Computed values

| Crystal | Space group | Method | Result |
|---|---|---|---|
| trigonal Pt₄B₃ | P-3m1 | r2SCAN | unit cell volume 83.65 Å³; number of formula units Z 1 |
| orthorhombic Bi₃Sn₂Hf₄Sb₃ | Fmm2 | BEEF-vdW | cell volume V 1231 Å³; number of atoms in the cell 48 |
| monoclinic TlNaBr₄ | P2₁/c | r2SCAN+rVV10 | conventional cell volume 777.4 Å³; number of atoms in the cell 24 |
| La2Tc3O9 | I23 | HSE06 | unit cell volume 742.6 Å³; number of formula units Z 4; volume per atom 13.26 Å³ |
| Cs2MnS2 | Ibam | r2SCAN+rVV10 | conventional cell volume 638.2 Å³; number of atoms in the cell 20; volume per atom 31.91 Å³ |
| trigonal SrGeTeO₆ | P312 | r2SCAN+D3(BJ)-ATM | conventional cell volume 120.5 Å³; number of atoms in the cell 9 |
| BaSrHgGe | P42/mmc | SevenNet-l3i5 (machine-learned potential) | conventional cell volume 263.1 Å³; number of atoms in the cell 8 |
| ferroelectric LiNbO3 | R3c | MACE-MPA-0 (machine-learned potential) | unit-cell volume (hexagonal axes, 30 atoms) 335.5 Å³ |
| dreyerite (VBiO₄) | - | SCAN | unit-cell volume 342.5 Å³; number of atoms in the cell 24 |
| cubic NbC | - | PBE | unit cell volume (8 atoms) 89.68 Å³ |
| monoclinic Ga₄Se₅S | Cm | r2SCAN | volume of the conventional unit cell 544.4 Å³; number of atoms in the cell 20 |
| tetragonal Ni₅PtCoFe₇ | P4mm | PBEsol | cell volume 157.1 Å³; number of formula units Z 1; volume per atom 11.22 Å³ |
| tetragonal Ru₄V₃Hf | P4/mmm | MACE-MPA-0 (machine-learned potential) | volume of the unit cell 115.8 Å³; number of atoms in the cell 8 |
| MgBiSe2Br | C2/m | r2SCAN | cell volume V (20 atoms) 535.5 Å³ |
| hexagonal BeTaB | P-6m2 | r2SCAN | unit cell volume (3 atoms) 29.61 Å³; volume per atom 9.870 Å³ |
| cubic CuPd₇ | Fm-3m | GFN1-xTB (tight binding) | cell volume V 494.9 Å³; number of atoms in the cell 32; volume per atom 15.46 Å³ |
| orthorhombic Cr₂WSi₆ | C222 | PBEsol | volume of the unit cell 220.6 Å³; number of atoms in the cell 18 |
| orthorhombic In₂O₃ | Pbcn | PBE | unit cell volume 257.1 Å³; number of formula units Z 4 |
| CaLa2Zn6 | P6/mmm | r2SCAN | unit cell volume (Z = 1) 201.8 Å³ |
| triclinic Ba₇O₉ | P-1 | r2SCAN | volume of the conventional unit cell (Z = 1) 316.0 Å³ |
| Al3PAs2 | Imm2 | r2SCAN | volume of the unit cell (Z = 2) 264.8 Å³; volume per atom 22.07 Å³ |
| orthorhombic SnTiPb₂O₆ | Pmm2 | LDA | unit-cell volume (Z = 1) 126.7 Å³ |
| GaAlSb2 | P3m1 | PBE | conventional cell volume (4 atoms) 120.5 Å³ |
| orthorhombic Sn₂CdPb₃Te₃Se₃ | Amm2 | PET-OMat-S (machine-learned potential) | cell volume V 744.8 Å³; number of formula units Z 2 |